Computed values

At the r²SCAN+rVV10 level, C18H12AuS12 (P-1) shows a reflectivity (450 nm) of 22 %, a reflectivity (550 nm) of 16 %, a reflectivity (633 nm) of 13 % and a reflectivity (650 nm) of 13 %.
According to DFT (r2SCAN), SrPtRuO6 (P312) has a Sr 4d partial density of states at the Fermi level per eV per Sr atom of 0.061, a Pt 5d partial density of states at the Fermi level per eV per Pt atom of 0.71, a Ru 4d partial density of states at the Fermi level per eV per Ru atom of 0.98 and an O 2p partial density of states at the Fermi level per eV per O atom of 0.37.
According to r²SCAN+U, Cu3Ni4NbO12 (Im-3) has a calculated band gap Eg of the nonmetallic spin channel of 2.15 eV.
At the DFT (r2SCAN) level, Nb12GaSn3 (Pmmm) shows an E_f of -0.22 eV/atom.
At the r²SCAN+U level, LaMn3Ga4O12 (Im-3) shows a mean Bader charge on lanthanum atoms of 2.16 e, a mean Bader charge on manganese atoms of 1.82 e, a mean Bader charge on gallium atoms of 2.01 e and a mean Bader charge on oxygen atoms of -1.30 e.
At the DFT (r2SCAN) level, Cd2Ge2AsP3 (C2) shows an electronic part of the relative permittivity (εel) of 11.5, a phonon contribution to the static permittivity of 2.42, a refractive index n of 3.40, an optical anisotropy Δn of 0.043, a sub-gap reflectivity R of 0.297 and a high-frequency polarizability α∞ of 34.4 Å³ per formula unit.
According to r²SCAN + spin-orbit coupling, electrons in 4H-zinc selenide has a thermopower at 900 K for a doping level of 1e+18 cm⁻³ of -379 μV/K, a thermopower at 900 K for a doping level of 1e+19 cm⁻³ of -193 μV/K and a thermopower at 900 K for a doping level of 1e+20 cm⁻³ of -67 μV/K.
At the DFT (r2SCAN) level, CdGeAsP (Cc) (at 300 K) shows a median free path of the heat carriers of 240 nm, a median vg of heat-carrying phonons of 2.4 km/s and a median relaxation time τ of the heat carriers of 88 ps.
At the r²SCAN+U level, Ag2Fe(BO3)2 (P-1) shows a logarithmic volume derivative of the magnetic moment of 0.06 and a modulus of hydrostatic compression of 110 GPa.
According to DFT (r2SCAN), Zr2Rh12Si7 (P-3) has a Zr 4d electron count per atom (filled states) of 2.8, an EF-referenced center of mass of the occupied Zr 4d partial DOS of -2.82 eV, a Rh 4d electron count per atom (filled states) of 8.4, an EF-referenced center of mass of the occupied Rh 4d partial DOS of -3.28 eV, a Si 3p electron count per atom (filled states) of 2.7 and an EF-referenced center of mass of the occupied Si 3p partial DOS of -4.49 eV.
According to r²SCAN+rVV10, LuTa6Cl18 (R-3) has a mean Bader charge on lutetium atoms of 2.15 e, a mean Bader charge on tantalum atoms of 1.51 e and a mean Bader charge on chlorine atoms of -0.62 e.
According to DFT (r2SCAN), AgAl7 (Fmmm) has an Im ε_inter at ħω = 0.5 eV of 227, an Im ε_inter at ħω = 0.75 eV of 107, an Im ε_inter at ħω = 1 eV of 56, an Im ε_inter at ħω = 1.25 eV of 31, an Im ε_inter at ħω = 1.5 eV of 24 and an Im ε_inter at ħω = 2 eV of 31.